Simulation summary

With r2SCAN with HSE06 band edges, we obtain for the 6H-SiC(0001)/VNi2 interface (remark: this method failed its lab check) a Schottky barrier to the conduction band of 1.04 eV and a Schottky barrier to the valence band of 1.87 eV. With r2SCAN+rVV10 with HSE06 band edges, we obtain for monolayer phosphorene stacked on monolayer WS2 (remark: this method failed a lab check: barrier for holes) a ΔEv (bottom layer relative to the top layer) of -0.473 eV. With r2SCAN, we obtain for orthorhombic Y5CoGa2 [No. 55] a maximum spin moment within an atomic sphere of 1.31 μ_B and an energy of the lowest competing magnetic order relative to the lowest altermagnetic order of -0.7 meV per magnetic atom. Calculations on bismuth-site cerium in Bi3B5O12 [Pnma] (8d site (0.01, 0.51, 0.6)) with HSE06 yield a charge-state transition level (+1/0) referenced to the VBM of 1.53 eV, a charge-state transition level (+1/0) under the CBM of 3.16 eV, a charge-state transition level (0/−1) referenced to the VBM of 4.33 eV and a charge-state transition level (0/−1) under the CBM of 0.37 eV. Calculations on tetragonal La4SnP2 [No. 122] with r2SCAN+rVV10 yield an average Bader charge of La of 1.35 e, an average Bader charge of Sn of -1.77 e and an average Bader charge of P of -1.80 e. With r2SCAN, we obtain for rhombohedral Y2RhAl3 [No. 166] a bare intraband plasma frequency ħω_p of 3.91 eV, a lowest plasmon energy of 14.75 eV, a quasi-static Q_LSPR (−ε1/ε2) at 633 nm of 0.52, an opaque-surface solar absorptance α_sol of 39 %, a daylight transmission at 10 nm thickness of 33 % and a spectral width of the indefinite-permittivity range of 0.00 eV. Calculations on the (110) surface of MgRhIn [Fdd2] with r2SCAN yield a work function φ of 4.2 eV. With r2SCAN, we obtain for Sc2ZrN2 [Immm] a DOS near EF (about ±0.2 eV) of 0.505 states/eV per atom, an unscreened plasma energy averaged over polarisation directions of 4.079 eV and a bulk resistivity × MFP, directional mean of 13.61 10⁻¹⁶ Ω m². Calculations on tetragonal ScZn2Al2 [No. 139] with r2SCAN yield a mean Sc Bader volume of 12.9 Å3, a mean Zn Bader volume of 24.1 Å3 and a mean Al Bader volume of 12.0 Å3. With r2SCAN+rVV10, we obtain for RbLaS2 [R-3m] (at 300 K) a lattice thermal conductivity κL of an individual 100 nm crystallite along the a axis of 3.1 W/m·K, a b-axis lattice thermal conductivity of a single 100 nm grain of 3.1 W/m·K and an intragranular κ_lat along the c axis (grain size 100 nm) of 1.5 W/m·K. With r2SCAN, we obtain for tetragonal Fe4Ir [No. 87] a calculated Eg of 0.0 eV. Calculations on tetragonal CoNi5Rh2 [No. 139] with r2SCAN with spin–orbit coupling yield a magnetic polarization J (spin only) of 0.95 T. With rev-vdW-DF2, we obtain for γ-InSe (+1.2% biaxial strain in the (0001) plane) a V/N of 30 Å³ per atom. Calculations on tetragonal Mg2Pt4AlSi3 [No. 115] with r2SCAN yield a magnitude of CQ(Al) of 4.23 MHz and a highest ν_NQR(Al) of 1.27 MHz. Calculations on Al3PAs2 [P3m1] with HSE06 yield a calculated Eg of 2.1 eV. With r2SCAN, we obtain for rhombohedral KZn(BH4)3 [No. 146] a B–H nearest-neighbor distance of 1.20 Å, a Zn–H nearest-neighbor distance of 1.83 Å and a K–H nearest-neighbor distance of 2.74 Å.